First-principles data

## indium monochloride (InCl) in Cmcm
TM results
remark: doubtful: it relaxed to a cell whose proportions differ from the given one's by over 8%
conventional cell volume: 217.3 Å³
number of atoms in the cell: 8

## NbPdB in Cmcm
r2SCAN results
conventional cell volume (12 atoms): 149.9 Å³
volume per atom: 12.49 Å³

## Mg$_{4}$Pd$_{2}$Ga$_{3}$ in C2/m
r2SCAN results
conventional cell volume: 320.2 Å³
number of formula units Z: 2

## PdCd$_{2}$Ga in Fmmm
HSE06 results
conventional cell volume (32 atoms): 584.6 Å³

## Mn6Si2B in P-62m
PBEsol results
conventional cell volume: 93.15 Å³
number of atoms in the cell: 9
volume per atom: 10.35 Å³

## TaVMoC$_{3}$ in P3m1
PBEsol results
conventional cell volume (6 atoms): 59.84 Å³

## Ba$_{5}$Mg$_{2}$Sb$_{5}$F in Cmcm
r²SCAN+rVV10 results
conventional cell volume (Z = 4): 1776 Å³
volume per atom: 34.15 Å³

## Sn$_{2}$Si$_{2}$CGe$_{3}$ in Cmm2
SOGGA results
conventional cell volume: 334.1 Å³
number of atoms in the cell: 16

## GaAlP2 in R-3m
r2SCAN results
conventional cell volume (hexagonal axes, 24 atoms): 496.9 Å³

## GeSbSe$_{3}$ in R$\bar{3}$
MACE-MPA-0+D3(BJ) (machine-learned potential) results
conventional cell volume (hexagonal axes): 796.3 Å³
number of atoms in the cell: 30

## Chevrel-phase Li$_{2}$Mo$_{3}$S$_{4}$
r2SCAN results
conventional cell volume (hexagonal axes): 896.4 Å³
number of formula units Z: 6

## BaFe$_{2}$Se$_{4}$ in I4/m
r2SCAN results
remark: not the ground state; doubtful
conventional cell volume: 326.3 Å³
number of formula units Z: 2
volume per atom: 23.31 Å³